Compound	Symmetry	Theory	Remark	Formation energy per atom [eV per atom]
Ca₆Cu₁₆N (calcium copper nitride)	Im3̄m	r2SCAN	-	-0.21
Ni3(BO3)2	Pnnm	PBE+D3	D3 may have made this false	-1.43